Computed values

crystal & space group & functional & result \\
\hline
yttrium copper magnesium oxide (YCuMg$_{30}$O$_{32}$) & P4/mmm & DFT-r2SCAN & electrons per atom (filled shells, Y 4d) 1.4; band centre from the valence band top (filled shells, Y 4d) -6.65 eV; electrons per atom (filled shells, Cu 3d) 9.9; band centre from the valence band top (filled shells, Cu 3d) -0.62 eV; electrons per atom (filled shells, O 2p) 5.5; band centre from the valence band top (filled shells, O 2p) -5.41 eV \\
VRh4Zn3 & R-3m & DFT-r2SCAN & electrons per atom (filled shells, V 3d) 3.7; band centre from the Fermi level (filled shells, V 3d) -2.87 eV; electrons per atom (filled shells, Rh 4d) 8.6; band centre from the Fermi level (filled shells, Rh 4d) -2.66 eV; electrons per atom (filled shells, Zn 3d) 10; band centre from the Fermi level (filled shells, Zn 3d) -7.04 eV \\
intermetallic MgPd$_6$Cu$_5$ & Cmmm & DFT-r2SCAN & electrons per atom (filled shells, Pd 4d) 9.5; band centre from the Fermi level (filled shells, Pd 4d) -2.60 eV; electrons per atom (filled shells, Cu 3d) 9.8; band centre from the Fermi level (filled shells, Cu 3d) -2.04 eV \\
I1 O4 Pb1 W1 & C2/m & r2SCAN+rVV10 & electrons per atom (filled shells, Pb 6s) 1.9; band centre from the valence band top (filled shells, Pb 6s) -5.17 eV; electrons per atom (filled shells, Pb 6p) 0.8; band centre from the valence band top (filled shells, Pb 6p) -3.77 eV; electrons per atom (filled shells, W 5d) 3.2; band centre from the valence band top (filled shells, W 5d) -4.13 eV \\
CrGeON & Pmc21 & DFT-r2SCAN & electrons per atom (filled shells, O 2p) 5.0; band centre from the valence band top (filled shells, O 2p) -4.53 eV; electrons per atom (filled shells, N 2p) 4.4; band centre from the valence band top (filled shells, N 2p) -4.45 eV \\
plutonium palladium silicide (PuPd$_2$Si$_2$) & I4/mmm & DFT-r2SCAN & electrons per atom (filled shells, Si 3p) 2.8; band centre from the Fermi level (filled shells, Si 3p) -3.44 eV \\
cobalt indium arsenide (CoInAs) & Pmn2$_1$ & DFT-r2SCAN & electrons per atom (filled shells, Co 3d) 8.0; band centre from the Fermi level (filled shells, Co 3d) -2.02 eV; electrons per atom (filled shells, In 5s) 1.3; band centre from the Fermi level (filled shells, In 5s) -5.15 eV; electrons per atom (filled shells, In 5p) 1.8; electrons per atom (filled shells, As 4s) 1.7 \\
In7GaO12 & C2/c & DFT-r2SCAN & electrons per atom (filled shells, In 5s) 0.5; band centre from the valence band top (filled shells, In 5s) -4.56 eV; electrons per atom (filled shells, In 5p) 0.7; band centre from the valence band top (filled shells, In 5p) -2.77 eV; electrons per atom (filled shells, Ga 4s) 0.5; band centre from the valence band top (filled shells, Ga 4s) -5.27 eV \\
Pt1 S1 Se1 & R-3m & r2SCAN+rVV10 & electrons per atom (filled shells, Pt 5d) 8.3; band centre from the valence band top (filled shells, Pt 5d) -4.14 eV; electrons per atom (filled shells, Se 4p) 4.3; band centre from the valence band top (filled shells, Se 4p) -3.61 eV; electrons per atom (filled shells, S 3p) 4.4; band centre from the valence band top (filled shells, S 3p) -3.41 eV \\
Ni2RhSn4 & R-3m & DFT-r2SCAN & electrons per atom (filled shells, Ni 3d) 8.9; band centre from the Fermi level (filled shells, Ni 3d) -2.01 eV; electrons per atom (filled shells, Rh 4d) 8.5; band centre from the Fermi level (filled shells, Rh 4d) -2.39 eV; electrons per atom (filled shells, Sn 5s) 1.5; band centre from the Fermi level (filled shells, Sn 5s) -7.50 eV \\
intermetallic Mg$_6$AuSn & P4/mmm & DFT-r2SCAN & electrons per atom (filled shells, Au 5d) 9.8; band centre from the Fermi level (filled shells, Au 5d) -5.07 eV; electrons per atom (filled shells, Sn 5s) 1.8; band centre from the Fermi level (filled shells, Sn 5s) -7.55 eV; electrons per atom (filled shells, Sn 5p) 4.2; band centre from the Fermi level (filled shells, Sn 5p) -2.77 eV \\
LaYCo3 & Cmcm & DFT-r2SCAN & electrons per atom (filled shells, Co 3d) 7.8; band centre from the Fermi level (filled shells, Co 3d) -2.32 eV \\
intermetallic Ba$_2$Rh$_4$InSn$_3$ & P-4m2 & DFT-r2SCAN & electrons per atom (filled shells, Ba 5p) 5.9; band centre from the Fermi level (filled shells, Ba 5p) -13.39 eV; electrons per atom (filled shells, Rh 4d) 8.6; band centre from the Fermi level (filled shells, Rh 4d) -2.23 eV; electrons per atom (filled shells, In 5s) 1.3; band centre from the Fermi level (filled shells, In 5s) -5.69 eV \\
BaCa3F8 & Pm-3m & DFT-r2SCAN & electrons per atom (filled shells, Ba 5p) 5.9; band centre from the valence band top (filled shells, Ba 5p) -8.07 eV; electrons per atom (filled shells, F 2p) 5.8; band centre from the valence band top (filled shells, F 2p) -1.31 eV \\
C$_{13}$H$_{10}$BrN$_5$O$_8$ & P1 & r2SCAN+rVV10 & electrons per atom (filled shells, N 2p) 2.5; band centre from the valence band top (filled shells, N 2p) -6.95 eV; electrons per atom (filled shells, Br 4p) 4.9; band centre from the valence band top (filled shells, Br 4p) -2.32 eV \\
Au1 Cl1 Te1 & P2$_1$/c & r2SCAN+rVV10 & electrons per atom (filled shells, Cl 3p) 5.5; band centre from the valence band top (filled shells, Cl 3p) -2.42 eV \\
B1 Bi1 Ga2 O6 & C2/c & DFT-r2SCAN & electrons per atom (filled shells, Ga 4p) 0.8; band centre from the valence band top (filled shells, Ga 4p) -3.84 eV; electrons per atom (filled shells, B 2p) 1.0; band centre from the valence band top (filled shells, B 2p) -5.24 eV; electrons per atom (filled shells, O 2p) 4.9; band centre from the valence band top (filled shells, O 2p) -2.67 eV \\
intermetallic Zr$_4$Co$_2$Al$_5$ & P2/m & DFT-r2SCAN & electrons per atom (filled shells, Zr 4d) 3.2; band centre from the Fermi level (filled shells, Zr 4d) -2.11 eV; electrons per atom (filled shells, Co 3d) 7.8; band centre from the Fermi level (filled shells, Co 3d) -2.14 eV; electrons per atom (filled shells, Al 3p) 2.2; band centre from the Fermi level (filled shells, Al 3p) -2.68 eV \\
strontium yttrium magnesium selenide (Sr$_3$Y$_3$MgSe$_8$) & R-3m & r2SCAN+rVV10 & electrons per atom (filled shells, Y 4d) 1.9; electrons per atom (filled shells, Se 4p) 5.0; band centre from the Fermi level (filled shells, Se 4p) -3.99 eV \\
yttrium copper tin telluride (YCuSnTe$_3$) & Cmcm & r2SCAN+rVV10 & electrons per atom (filled shells, Te 5s) 1.8; band centre from the valence band top (filled shells, Te 5s) -11.25 eV; electrons per atom (filled shells, Te 5p) 4.6; band centre from the valence band top (filled shells, Te 5p) -2.71 eV \\
Br1 Cu2 Hg1 I3 & Cm & r2SCAN+rVV10 & electrons per atom (filled shells, Cu 3d) 9.9; band centre from the valence band top (filled shells, Cu 3d) -1.34 eV; electrons per atom (filled shells, Hg 5d) 10; band centre from the valence band top (filled shells, Hg 5d) -7.28 eV; electrons per atom (filled shells, I 5p) 5.4; band centre from the valence band top (filled shells, I 5p) -3.23 eV \\
ordered Hf$_{0.25}$Zr$_{0.75}$Rh & P4/mmm & DFT-r2SCAN & electrons per atom (filled shells, Hf 5d) 2.8; band centre from the Fermi level (filled shells, Hf 5d) -3.37 eV; electrons per atom (filled shells, Zr 4d) 2.9; band centre from the Fermi level (filled shells, Zr 4d) -3.00 eV; electrons per atom (filled shells, Rh 4d) 8.3; band centre from the Fermi level (filled shells, Rh 4d) -3.30 eV \\
palladium iridium fluoride (PdIrF$_6$) & R-3 & DFT-r2SCAN & electrons per atom (filled shells, Pd 4d) 8.3; band centre from the valence band top (filled shells, Pd 4d) -2.19 eV; electrons per atom (filled shells, Ir 5d) 6.4; band centre from the valence band top (filled shells, Ir 5d) -3.41 eV; electrons per atom (filled shells, F 2p) 5.5; band centre from the valence band top (filled shells, F 2p) -4.94 eV \\
intermetallic WPdPt$_2$ & P4/mmm & DFT-r2SCAN & electrons per atom (filled shells, W 5d) 4.8; band centre from the Fermi level (filled shells, W 5d) -3.54 eV; electrons per atom (filled shells, Pd 4d) 9.3; band centre from the Fermi level (filled shells, Pd 4d) -2.56 eV; electrons per atom (filled shells, Pt 5d) 8.9; band centre from the Fermi level (filled shells, Pt 5d) -4.02 eV \\